First-principles data

tetragonal Ag2MgSnTe4 (space group I-42m, no. 121) by r²SCAN+SOC (remark: The undoped crystal's own electrons and holes change the coefficient by 10 μV/K or more up to 10¹⁹ per cm³ at 600 K and up to 10¹⁹ at 900 K, and the second set's often at heavier doping and lower temperature too. Those values, of which some even have their sign reversed, hang on the gap, and on giving electrons and holes the same relaxation time. r2SCAN usually makes a gap too narrow. HSE06 gives these bands a gap of 0.64 eV) -> Seebeck coefficient α at 300 K without doping -298 μV K⁻¹, Seebeck coefficient α at 600 K without doping -144 μV K⁻¹, Seebeck coefficient α at 900 K without doping -69 μV K⁻¹
tetragonal GeTe2 (space group I-42d, no. 122) by HSE06+SOC -> intrinsic Seebeck coefficient along the a axis at 300 K -163 μV K⁻¹, intrinsic Seebeck coefficient along the a axis at 600 K -81 μV K⁻¹, intrinsic Seebeck coefficient along the a axis at 900 K -52 μV K⁻¹, Seebeck coefficient along c at zero doping and T = 300 K 234 μV K⁻¹, Seebeck coefficient along c at zero doping and T = 900 K -35 μV K⁻¹
monoclinic Rb3BAs2 (space group C2/c, no. 15) by r²SCAN+SOC -> Seebeck coefficient α at 900 K without doping -823 μV K⁻¹
V2MoO8 (space group Cmm2) by r²SCAN+SOC (remark: The undoped crystal's own electrons and holes change the coefficient by 10 μV/K or more up to 10¹⁸ per cm³ at 900 K, and the second set's often at heavier doping and lower temperature too. Those values hang on the gap, and on giving electrons and holes the same relaxation time. r2SCAN usually makes a gap too narrow. HSE06 gives these bands a gap of 2.12 eV) -> intrinsic Seebeck coefficient along the a axis at 600 K -694 μV K⁻¹, intrinsic Seebeck coefficient along the a axis at 900 K -504 μV K⁻¹, b-axis Seebeck coefficient αb (undoped, T = 600 K) -815 μV K⁻¹, b-axis Seebeck coefficient αb (undoped, T = 900 K) -441 μV K⁻¹, Seebeck coefficient along c at zero doping and T = 600 K 951 μV K⁻¹, Seebeck coefficient along c at zero doping and T = 900 K 744 μV K⁻¹
rhombohedral Bi3InSe6 (space group R3m, no. 160) by r²SCAN+SOC (remark: The undoped crystal's own electrons and holes change the coefficient by 10 μV/K or more up to 10¹⁸ per cm³ at 300 K, up to 10¹⁹ at 600 K and up to 10²⁰ at 900 K, and the second set's often at heavier doping and lower temperature too. Those values, of which some even have their sign reversed, hang on the gap, and on giving electrons and holes the same relaxation time. r2SCAN usually makes a gap too narrow. HSE06 gives these bands a gap of 0.29 eV) -> Seebeck coefficient α at 300 K without doping -127 μV K⁻¹, Seebeck coefficient α at 600 K without doping -118 μV K⁻¹, Seebeck coefficient α at 900 K without doping -108 μV K⁻¹
tetragonal La3MoN5 (space group I4/mcm, no. 140) by r²SCAN+SOC (remark: The undoped crystal's own electrons and holes change the coefficient by 10 μV/K or more up to 10¹⁹ per cm³ at 900 K, and the second set's often at heavier doping and lower temperature too. Those values hang on the gap, and on giving electrons and holes the same relaxation time. r2SCAN usually makes a gap too narrow. HSE06 gives these bands a gap of 1.48 eV) -> intrinsic Seebeck coefficient along the a axis at 600 K 224 μV K⁻¹, intrinsic Seebeck coefficient along the a axis at 900 K 217 μV K⁻¹, Seebeck coefficient along c at zero doping and T = 600 K -464 μV K⁻¹, Seebeck coefficient along c at zero doping and T = 900 K -253 μV K⁻¹
rhombohedral Ag3VSe3S (space group R3m, no. 160) by r²SCAN+SOC (remark: The undoped crystal's own electrons and holes change the coefficient by 10 μV/K or more up to 10¹⁸ per cm³ at 600 K and up to 10¹⁹ at 900 K, and the second set's often at heavier doping and lower temperature too. Those values hang on the gap, and on giving electrons and holes the same relaxation time. r2SCAN usually makes a gap too narrow. HSE06 gives these bands a gap of 1.53 eV) -> intrinsic Seebeck coefficient along the a axis at 600 K 536 μV K⁻¹, intrinsic Seebeck coefficient along the a axis at 900 K 397 μV K⁻¹, Seebeck coefficient along c at zero doping and T = 600 K 541 μV K⁻¹, Seebeck coefficient along c at zero doping and T = 900 K 404 μV K⁻¹
Ca2In2O5 (space group Ima2) by r²SCAN+SOC -> Seebeck coefficient α at 900 K without doping -355 μV K⁻¹
orthorhombic ScIrGe (space group Pnma, no. 62) by HSE06+SOC -> Seebeck coefficient along c at zero doping and T = 300 K 86 μV K⁻¹, Seebeck coefficient along c at zero doping and T = 600 K 121 μV K⁻¹, Seebeck coefficient along c at zero doping and T = 900 K 122 μV K⁻¹
rhombohedral CuIn4SbS8 (space group R3m, no. 160) by HSE06+SOC -> intrinsic Seebeck coefficient along the a axis at 300 K -345 μV K⁻¹, intrinsic Seebeck coefficient along the a axis at 600 K -170 μV K⁻¹, intrinsic Seebeck coefficient along the a axis at 900 K -122 μV K⁻¹, Seebeck coefficient along c at zero doping and T = 300 K -360 μV K⁻¹, Seebeck coefficient along c at zero doping and T = 600 K -181 μV K⁻¹, Seebeck coefficient along c at zero doping and T = 900 K -133 μV K⁻¹
monoclinic CdC6O4Cl2·3H2O (space group C2/c, no. 15) by r²SCAN+SOC (remark: The undoped crystal's own electrons and holes change the coefficient by 10 μV/K or more up to 10¹⁸ per cm³ at 900 K, and the second set's often at heavier doping and lower temperature too. Those values hang on the gap, and on giving electrons and holes the same relaxation time. r2SCAN usually makes a gap too narrow. HSE06 gives these bands a gap of 2.11 eV; The holes are so heavy that they may hop rather than move in bands, which the calculation assumes) -> S (undoped, highest-σ direction, 900 K) 615 μV K⁻¹, intrinsic S at T = 900 K along the principal axis with the second-largest σ -649 μV K⁻¹, intrinsic thermopower along the third most conductive direction at 900 K 765 μV K⁻¹
tetragonal CsPbBr3 (space group P4/mbm, no. 127) by HSE06+SOC -> Seebeck coefficient α at 900 K without doping -6 μV K⁻¹
o-Zr3N4 by r²SCAN+SOC -> Seebeck coefficient α at 900 K without doping 133 μV K⁻¹
orthorhombic Cs2SnAs2 (space group Ibam, no. 72) by r²SCAN+SOC (remark: The undoped crystal's own electrons and holes change the coefficient by 10 μV/K or more up to 10¹⁸ per cm³ at 900 K, and the second set's often at heavier doping and lower temperature too. Those values hang on the gap, and on giving electrons and holes the same relaxation time. r2SCAN usually makes a gap too narrow. HSE06 gives these bands a gap of 1.68 eV) -> intrinsic Seebeck coefficient along the a axis at 900 K 164 μV K⁻¹, b-axis Seebeck coefficient αb (undoped, T = 900 K) 381 μV K⁻¹, Seebeck coefficient along c at zero doping and T = 900 K -477 μV K⁻¹
orthorhombic Ba3ThSe7 (space group Imm2, no. 44) by HSE06+SOC -> intrinsic Seebeck coefficient along the a axis at 900 K -1006 μV K⁻¹, b-axis Seebeck coefficient αb (undoped, T = 900 K) 1155 μV K⁻¹, Seebeck coefficient along c at zero doping and T = 900 K -801 μV K⁻¹
monoclinic Hf2TiPd4As4 (space group Pm, no. 6) by HSE06+SOC -> S (undoped, highest-σ direction, 300 K) 3 μV K⁻¹, S (undoped, highest-σ direction, 600 K) 14 μV K⁻¹, S (undoped, highest-σ direction, 900 K) 23 μV K⁻¹, intrinsic S at T = 300 K along the principal axis with the second-largest σ 8 μV K⁻¹, intrinsic S at T = 600 K along the principal axis with the second-largest σ 10 μV K⁻¹, intrinsic S at T = 900 K along the principal axis with the second-largest σ 8 μV K⁻¹
monoclinic BaRh2Si9 (space group C2/c, no. 15) by HSE06+SOC -> S (undoped, highest-σ direction, 300 K) 436 μV K⁻¹, S (undoped, highest-σ direction, 600 K) 330 μV K⁻¹, S (undoped, highest-σ direction, 900 K) 280 μV K⁻¹, intrinsic S at T = 300 K along the principal axis with the second-largest σ -358 μV K⁻¹, intrinsic S at T = 600 K along the principal axis with the second-largest σ -248 μV K⁻¹, intrinsic S at T = 900 K along the principal axis with the second-largest σ -187 μV K⁻¹
orthorhombic Ba2TiSe3S (space group Immm, no. 71) by HSE06+SOC -> Seebeck coefficient along c at zero doping and T = 300 K 835 μV K⁻¹, Seebeck coefficient along c at zero doping and T = 600 K 560 μV K⁻¹, Seebeck coefficient along c at zero doping and T = 900 K 475 μV K⁻¹
BaCu2Se2 (space group I4/mmm) by r²SCAN+SOC (remark: The undoped crystal's own electrons and holes change the coefficient by 10 μV/K or more up to 10¹⁸ per cm³ at 600 K and up to 10¹⁹ at 900 K, and the second set's often at heavier doping and lower temperature too. Those values, of which some even have their sign reversed, hang on the gap, and on giving electrons and holes the same relaxation time. r2SCAN usually makes a gap too narrow. HSE06 gives these bands a gap of 1.16 eV) -> Seebeck coefficient α at 300 K without doping -642 μV K⁻¹, Seebeck coefficient α at 600 K without doping -370 μV K⁻¹, Seebeck coefficient α at 900 K without doping -251 μV K⁻¹
YAl3C3 (space group P63/mmc) by HSE06+SOC -> intrinsic Seebeck coefficient along the a axis at 300 K -727 μV K⁻¹, intrinsic Seebeck coefficient along the a axis at 600 K -446 μV K⁻¹, intrinsic Seebeck coefficient along the a axis at 900 K -335 μV K⁻¹, Seebeck coefficient along c at zero doping and T = 300 K 655 μV K⁻¹, Seebeck coefficient along c at zero doping and T = 600 K 344 μV K⁻¹, Seebeck coefficient along c at zero doping and T = 900 K 226 μV K⁻¹
SrBiCuSe3 (space group P21/m) by r²SCAN+SOC (remark: The undoped crystal's own electrons and holes change the coefficient by 10 μV/K or more up to 10¹⁸ per cm³ at 300 K, up to 10¹⁹ at 600 K and up to 10²⁰ at 900 K, and the second set's often at heavier doping and lower temperature too. Those values, of which some even have their sign reversed, hang on the gap, and on giving electrons and holes the same relaxation time. r2SCAN usually makes a gap too narrow. HSE06 gives these bands a gap of 0.93 eV) -> intrinsic thermopower along the third most conductive direction at 300 K -80 μV K⁻¹, intrinsic thermopower along the third most conductive direction at 600 K -134 μV K⁻¹, intrinsic thermopower along the third most conductive direction at 900 K -137 μV K⁻¹
orthorhombic La2Te2S (space group Cmc21, no. 36) by HSE06+SOC -> intrinsic Seebeck coefficient along the a axis at 900 K -587 μV K⁻¹, b-axis Seebeck coefficient αb (undoped, T = 900 K) -642 μV K⁻¹, Seebeck coefficient along c at zero doping and T = 900 K -295 μV K⁻¹
tetragonal RbCuO (space group I4/mmm, no. 139) by r²SCAN+SOC (remark: The undoped crystal's own electrons and holes change the coefficient by 10 μV/K or more up to 10¹⁸ per cm³ at 900 K, and the second set's often at heavier doping and lower temperature too. Those values hang on the gap, and on giving electrons and holes the same relaxation time. r2SCAN usually makes a gap too narrow; The holes are so heavy that they may hop rather than move in bands, which the calculation assumes) -> Seebeck coefficient α at 900 K without doping -819 μV K⁻¹
rhombohedral CuInTeS (space group R3m, no. 160) by r²SCAN+SOC (remark: The undoped crystal's own electrons and holes change the coefficient by 10 μV/K or more up to 10²¹ per cm³ at 300 K, up to 10²¹ at 600 K and up to 10²¹ at 900 K, and the second set's often at heavier doping and lower temperature too. Those values, of which some even have their sign reversed, hang on the overlap, and on giving electrons and holes the same relaxation time. r2SCAN can close a real gap. HSE06 gives these bands no gap) -> intrinsic Seebeck coefficient along the a axis at 300 K -6 μV K⁻¹, intrinsic Seebeck coefficient along the a axis at 600 K -17 μV K⁻¹, intrinsic Seebeck coefficient along the a axis at 900 K -18 μV K⁻¹, Seebeck coefficient along c at zero doping and T = 300 K -40 μV K⁻¹, Seebeck coefficient along c at zero doping and T = 600 K -80 μV K⁻¹, Seebeck coefficient along c at zero doping and T = 900 K -105 μV K⁻¹
orthorhombic HfP2 (space group Pnma, no. 62) by HSE06+SOC -> Seebeck coefficient α at 300 K without doping 1 μV K⁻¹, Seebeck coefficient α at 600 K without doping 2 μV K⁻¹, Seebeck coefficient α at 900 K without doping 0 μV K⁻¹
monoclinic CuGe2P3 (space group Cc, no. 9) by HSE06+SOC -> Seebeck coefficient α at 300 K without doping -68 μV K⁻¹, Seebeck coefficient α at 600 K without doping -62 μV K⁻¹, Seebeck coefficient α at 900 K without doping -53 μV K⁻¹
rhombohedral Bi2TeSe2 (space group R3m, no. 160) by r²SCAN+SOC (remark: The undoped crystal's own electrons and holes change the coefficient by 10 μV/K or more up to 10¹⁸ per cm³ at 300 K, up to 10¹⁹ at 600 K and up to 10²⁰ at 900 K, and the second set's often at heavier doping and lower temperature too. Those values, of which some even have their sign reversed, hang on the gap, and on giving electrons and holes the same relaxation time. r2SCAN usually makes a gap too narrow. HSE06 gives these bands a gap of 0.05 eV) -> Seebeck coefficient α at 300 K without doping -26 μV K⁻¹
hexagonal LiPrGe (space group P-62m, no. 189) by r²SCAN+SOC (remark: The undoped crystal's own electrons and holes change the coefficient by 10 μV/K or more up to 10²⁰ per cm³ at 300 K, up to 10²⁰ at 600 K and up to 10²¹ at 900 K, and the second set's often at heavier doping and lower temperature too. Those values, of which some even have their sign reversed, hang on the overlap, and on giving electrons and holes the same relaxation time. r2SCAN can close a real gap. In the DFT code and without spin-orbit coupling, HSE06 gives these bands no gap) -> intrinsic Seebeck coefficient along the a axis at 300 K -18 μV K⁻¹, intrinsic Seebeck coefficient along the a axis at 600 K -16 μV K⁻¹, intrinsic Seebeck coefficient along the a axis at 900 K -4 μV K⁻¹, Seebeck coefficient along c at zero doping and T = 300 K -56 μV K⁻¹, Seebeck coefficient along c at zero doping and T = 600 K -47 μV K⁻¹, Seebeck coefficient along c at zero doping and T = 900 K -37 μV K⁻¹
triclinic RuSi4P4 (space group P1, no. 1) by r²SCAN+SOC -> Seebeck coefficient α at 900 K without doping -429 μV K⁻¹
tetragonal BaCaSi (space group P4/nmm, no. 129) by HSE06+SOC -> intrinsic Seebeck coefficient along the a axis at 300 K -566 μV K⁻¹, intrinsic Seebeck coefficient along the a axis at 600 K -292 μV K⁻¹, intrinsic Seebeck coefficient along the a axis at 900 K -207 μV K⁻¹, Seebeck coefficient along c at zero doping and T = 300 K -358 μV K⁻¹, Seebeck coefficient along c at zero doping and T = 600 K -144 μV K⁻¹, Seebeck coefficient along c at zero doping and T = 900 K 9 μV K⁻¹
ZrSe2S (space group P21/m) by r²SCAN+SOC (remark: The undoped crystal's own electrons and holes change the coefficient by 10 μV/K or more up to 10¹⁸ per cm³ at 600 K and up to 10¹⁹ at 900 K, and the second set's often at heavier doping and lower temperature too. Those values, of which some even have their sign reversed, hang on the gap, and on giving electrons and holes the same relaxation time. r2SCAN usually makes a gap too narrow. HSE06 gives these bands a gap of 1.25 eV) -> Seebeck coefficient α at 600 K without doping -533 μV K⁻¹, Seebeck coefficient α at 900 K without doping -394 μV K⁻¹
monoclinic SrGe3S4 (space group Pm, no. 6) by HSE06+SOC -> Seebeck coefficient α at 600 K without doping -484 μV K⁻¹, Seebeck coefficient α at 900 K without doping -309 μV K⁻¹